First-principles data

r2SCAN+rVV10 run on Rb2AgGdCl6 (Fm-3m, #225) finished: energy above the hull (EAH) = 42 meV per atom, cohesive energy (E_coh) = 3.84 eV per atom, density ρ = 3.61 g/cm³
DFT-r2SCAN run on Nb2AlC MAX phase finished: electrical resistivity of a square nanowire 8 nm wide at 300 K (r2SCAN, with any SOC correction) = 20.6 μΩ-cm, electron transport relaxation time τtr at 300 K (Drude model, r2SCAN, incl. any SOC correction) = 13.3 fs, phonon-limited resistivity at 77 K from the Ziman formula (r2SCAN, including any spin-orbit correction) = 1.57 μΩ-cm, unscreened plasma frequency (r2SCAN, spin-orbit corrected where applicable) = 4.76 eV, temperature coefficient of the phonon-limited resistivity at 300 K (r2SCAN, with any spin-orbit correction) = 0.425 % per K, resistivity anisotropy ρ_max/ρ_min = 5.05
r2SCAN with HSE06 band edges run on titanite-type CaAlTaO5, antisite Al on the Ca sublattice, at the defect's most favorable μ limit finished: E_f(q = +1, EF = E_VBM) = -1.99 eV, E_f(q = 0, EF = E_VBM) = 2.55 eV, E_f(q = -1, EF = E_VBM) = 7.11 eV
DFT-r2SCAN run on Rb2GeSi3O9 (P63/m, #176), calculated at 300 K finished: median mean free path of heat carriers = 31 nm, median phonon group velocity (heat-carrying modes) = 3.0 km/s, thermal-conductivity-weighted median phonon lifetime = 9.2 ps
DFT-HSE06 run on SrCaZnAs2 (Cmc21), (010) surface, ending in Sr over As, from the bulk band edges finished: surface ionization potential (IP) = 2.9 eV
r2SCAN+rVV10 run on CuSe2Cl (P21/c, #14) finished: dNN(Cu–Cl) = 2.29 Å, dNN(Se–Se) = 2.30 Å
r2SCAN+rVV10 run on Ta2Sb5S12 (C2/m, #12) finished: shear modulus G = 11.9 GPa, Young's modulus = 31.5 GPa, lateral contraction ratio ν = 0.32, density ρ = 5.03 g/cm³
r2SCAN+U run on Be3Fe4Si3O12Se (P2) finished: energy above the hull (EAH) = 0.0 meV per atom, density ρ = 3.56 g/cm³
DFT-r2SCAN run on Ti2CoSi2 (C2/m, #12) finished: ΔHf = -0.8 eV per atom
r2SCAN+rVV10 run on BaSb2Te4 (Pnma, #62), (111) facet finished: E_surf = 0.4 J m-2
DFT-r2SCAN run on Sc2Ni2Si (C2/c) finished: Sc 3d partial density of states at the Fermi level per eV per Sc atom = 0.70, Ni 3d partial density of states at the Fermi level per eV per Ni atom = 0.36, Si 3p partial density of states at the Fermi level per eV per Si atom = 0.35
DFT-r2SCAN run on KSr2AtO6 (R-3, #148) finished: CBM effective mass = 0.86 m₀
DFT-r2SCAN run on La2AgIn (P4/mmm, #123) finished: zz component of the In electric-field-gradient tensor in its principal axis system = -10.0 ×10²¹ V/m², ηQ(In) = 0.00, abs(CQ) for In = 187 MHz, highest In NQR frequency = 31.2 MHz
DFT-r2SCAN run on TaCoAu (I4mm, #107) finished: imaginary dielectric function ε2 (interband only) at 3 eV = 26, imaginary dielectric function ε2 (interband only) at 5 eV = 11
r2SCAN+U run on Ba2FeAs2O6 (C2/m, #12) finished: zz component of the Ba electric-field-gradient tensor in its principal axis system = 10.3 ×10²¹ V/m², ηQ(Ba) = 0.35, abs(CQ) for Ba = 58.8 MHz, highest Ba NQR frequency = 30.0 MHz, zz component of the Fe electric-field-gradient tensor in its principal axis system = 16.1 ×10²¹ V/m², ηQ(Fe) = 0.22
DFT-r2SCAN run on Ti3Ir (Fm-3m, #225) (remark: not the ground state) finished: K0 = 167 GPa
DFT-r2SCAN run on CaCu2In9 (I41/amd, #141) finished: plasma energy = 3.96 eV, RMS Fermi velocity = 6.91 ×10⁵ m/s, electrical resistivity times electron MFP = 23.2 ×10⁻¹⁶ Ω m², minimum unscreened plasma frequency = 3.62 eV, largest intraband plasma frequency = 4.56 eV, ρλ product along the best axis = 17.8 ×10⁻¹⁶ Ω m²
HSE06 with spin–orbit coupling run on Ba2Mg2Sb3 (C2/m, #12) finished: ratio of electrical conductivity to relaxation time along the highest-conductivity axis at 600 K without doping = 0.022 ×10¹⁸ per Ω m s, ratio of electrical conductivity to relaxation time along the highest-conductivity axis at 900 K without doping = 0.30 ×10¹⁸ per Ω m s, undoped σ/τ along the second-best conducting axis at 600 K = 0.010 ×10¹⁸ per Ω m s, undoped σ/τ along the second-best conducting axis at 900 K = 0.13 ×10¹⁸ per Ω m s, relaxation-time-normalized conductivity at 600 K (undoped, third-highest principal value) = 0.0018 ×10¹⁸ per Ω m s, relaxation-time-normalized conductivity at 900 K (undoped, third-highest principal value) = 0.023 ×10¹⁸ per Ω m s
DFT-r2SCAN run on Ba3Pb2(BO3)3Cl (C2221) finished: optical dielectric constant = 3.57, ε_ionic = 11.2, optical refractive index = 1.89, optical birefringence = 0.021, sub-bandgap reflectance = 0.095, electronic polarizability αe = 33.1 Å³ per formula unit
DFT-r2SCAN run on In2O2(TeO3) (P21/c, #14) finished: net spin moment = 0.0 μ_B/atom
DFT-HSE06 run on Er2SiO4Se (Pbcm, #57) (remark: 4f levels left out) finished: calculated VBM–CBM gap = 3.7 eV
EAM (force field) run on Co2Pt2PdNi (P4mm, #99) finished: Hill shear modulus = 61.90 GPa, Young's modulus (Voigt–Reuss–Hill average) = 168.8 GPa, elastic stiffness constant C11 = 307.0 GPa, elastic stiffness constant C12 = 138.7 GPa, elastic stiffness constant C13 = 185.1 GPa, elastic stiffness constant C33 = 234.2 GPa
DFT-r2SCAN run on Li3Mg2US6 (C2/m, #12) finished: energy above the hull (EAH) = 0.0 meV per atom, cohesive energy (E_coh) = 4.25 eV per atom, density ρ = 3.75 g/cm³, formation energy with SOC = -1.651 eV per atom
r2SCAN+rVV10 run on SnGeAsP (P3m1, #156) finished: onset of interband transitions = 0.82 eV, solar absorptivity of the opaque material = 48 %, T_lum (film thickness 10 nm) = 16 %, energy width ΔE of the hyperbolic window = 0.00 eV, absorptive part ε2 of the interband dielectric function averaged from 800 to 2500 nm = 9.3
PBEsol+DMFT run on VPtGa (Cmcm, #63), -4.5% uniaxial strain parallel to [010] finished: largest persistent d-electron local moment in the paramagnet = 1.156 μ_B, largest instantaneous d-electron local moment = 2.205 μ_B, quasiparticle mass renormalization = 2.035
DFT-HSE06 run on zincblende Si0.5Ge0.5 (F-43m, #216), complex of O in an interstitial position and an As substitutional on Si, compositionally ordered alloy (remark: As_Si–O_i(+1) can rearrange into a lower defect) finished: net spin moment at charge +1 = 0 μ_B
DFT-r2SCAN run on Ag2B2Se3S (C2, #5), calculated at 300 K finished: median mean free path of heat carriers = 2.0 nm, median phonon group velocity (heat-carrying modes) = 1.4 km/s, thermal-conductivity-weighted median phonon lifetime = 1.7 ps
DFT-r2SCAN run on zircon-type scandium orthoarsenate finished: in-plane (ab) electron effective mass = 0.62 m₀, effective electron mass in the c direction = 0.56 m₀
DFT-PBEsol run on Cs2Li2SSe (P4mm, #99) finished: lowest Γ-point phonon frequency excluding acoustic modes (imaginary reported as negative) = 57.46 cm-1, κl,avg (300 K) = 1.339 W/mK, c-axis component of the lattice thermal conductivity tensor at 300 K = 0.759 W/mK, directionally averaged lattice thermal conductivity at 300 K without isotope scattering = 1.345 W/mK, mean high-frequency relative permittivity = 4.495, direction-averaged n(0) = 2.120
DFT-r2SCAN run on Cs4PaO5 (P-1, #2) finished: per-atom electron population of the occupied O(2p) states = 4.9, occupied O 2p band center relative to the valence band maximum = -1.37 eV
r2SCAN+rVV10 run on C12H17N3O2S (Pc, #7) finished: per-atom electron population of the occupied C(2p) states = 2.8, occupied C 2p band center relative to the valence band maximum = -5.09 eV, per-atom electron population of the occupied H(1s) states = 0.6, occupied H 1s band center relative to the valence band maximum = -5.62 eV, per-atom electron population of the occupied O(2p) states = 4.4, occupied O 2p band center relative to the valence band maximum = -4.69 eV
DFT-r2SCAN run on Y3Ni4P4 (Immm, #71) finished: abs. cross section per particle volume (small sphere in water, 400–700 nm) = 17 μm²/μm³, abs. cross section per particle volume (small sphere in water, 700–1350 nm) = 7.5 μm²/μm³